DFT results

With PBEsol+DMFT, we obtain for Ti3Sn [Cmcm] a Sommerfeld coefficient γ of 10.564 mJ/(mol K²). With r2SCAN, we obtain for CuRhO3 [Cmmm, orthorhombic] an E_above_hull of 46 meV/atom, a cohesive energy E_c of 4.41 eV atom⁻¹, a DOS at the Fermi level of 0.60 per eV per atom, a Sommerfeld parameter γ from the bare DOS at E_F of 7.05 mJ/(mol K²) and a D_calc of 6.87 g/cm3. With r2SCAN, we obtain for glassy Fe0.74B0.2P0.06 (remark: a learned potential made the glass) a lattice vibrational entropy at 300 K of 2.91 k_B per atom and a vibrational zero-point energy of 50.4 meV/atom. Calculations on ScCrS3 [R-3, rhombohedral] with r2SCAN yield a S_vib(50 K) of 6.0 J/(mol K), a S_vib(100 K) of 29.0 J/(mol K), a S_vib(200 K) of 83.0 J/(mol K), a S_vib(298 K) of 124.5 J/(mol K), a S_vib(600 K) of 206.5 J/(mol K) and a S_vib(1000 K) of 269.0 J/(mol K). Calculations on TiSiO4 [Cmmm, orthorhombic] with LDA yield a lowest optical-branch frequency at the BZ center (negative for an imaginary mode) of 124.7 cm-1, a coefficient of linear expansion at 300 K averaged over the three principal axes of 4.605 10⁻⁶/K, a macroscopic Grüneisen parameter at 300 K of 1.225, a C_p at 300 K of 99.24 J/(mol K) and an entropy at 298.15 K of 72.84 J/(mol K). Calculations on Al3In3P4As2 [P3m1, trigonal] with PET-OMAD-S (machine-learned potential) yield a lowest optical-branch frequency at the BZ center (negative for an imaginary mode) of 33.82 cm-1, a coefficient of linear expansion at 300 K averaged over the three principal axes of 1.393 10⁻⁶/K, a macroscopic Grüneisen parameter at 300 K of 0.183, a C_p at 300 K of 266.8 J/(mol K) and an entropy at 298.15 K of 372.0 J/(mol K). With r2SCAN, we obtain for huanzalaite (MgWO4) a S_vib(50 K) of 5.4 J/(mol K), a S_vib(100 K) of 21.6 J/(mol K), a S_vib(200 K) of 62.4 J/(mol K), a S_vib(298 K) of 100.8 J/(mol K), a S_vib(600 K) of 187.2 J/(mol K) and a S_vib(1000 K) of 258.6 J/(mol K). Measurements on it find a standard entropy of 101.2 J/(mol K) (monoclinic, 298 K). With r2SCAN, we obtain for Li3RuO4 [P2/c] a C_V at 50 K of 10.4 J/(mol K), a C_V at 100 K of 45.6 J/(mol K), a C_V at 200 K of 114.4 J/(mol K), a C_V at 298 K of 150.4 J/(mol K), a C_V at 600 K of 184.8 J/(mol K) and a C_V at 1000 K of 193.6 J/(mol K). With r2SCAN, we obtain for La2Ni3RuSb4 [P-4m2, tetragonal] an E_above_hull of 46 meV/atom, a cohesive energy E_c of 4.51 eV atom⁻¹, a DOS at the Fermi level of 0.46 per eV per atom, a Sommerfeld parameter γ from the bare DOS at E_F of 10.8 mJ/(mol K²), a D_calc of 8.38 g/cm3 and a heat of formation with spin-orbit effects included of -0.682 eV atom⁻¹. With r2SCAN, we obtain for Y3PdPt [P-1, triclinic] an E_above_hull of 96 meV/atom, a cohesive energy E_c of 5.30 eV atom⁻¹, a DOS at the Fermi level of 0.85 per eV per atom, a Sommerfeld parameter γ from the bare DOS at E_F of 10.05 mJ/(mol K²), a D_calc of 7.35 g/cm3 and a heat of formation with spin-orbit effects included of -0.864 eV atom⁻¹. With r2SCAN+rVV10, we obtain for CaAu2Sb2 [P21/m, monoclinic] an E_above_hull of 62 meV/atom, a cohesive energy E_c of 3.59 eV atom⁻¹, a DOS at the Fermi level of 0.17 per eV per atom, a Sommerfeld parameter γ from the bare DOS at E_F of 2.05 mJ/(mol K²), a D_calc of 9.05 g/cm3 and a heat of formation with spin-orbit effects included of -0.502 eV atom⁻¹. With r2SCAN, we obtain for Hf3Zr3AlSb2 [P-62m] an E_above_hull of 0.0 meV/atom, a cohesive energy E_c of 5.62 eV atom⁻¹, a DOS at the Fermi level of 0.31 per eV per atom, a Sommerfeld parameter γ from the bare DOS at E_F of 6.48 mJ/(mol K²), a D_calc of 9.14 g/cm3 and a heat of formation with spin-orbit effects included of -0.644 eV atom⁻¹.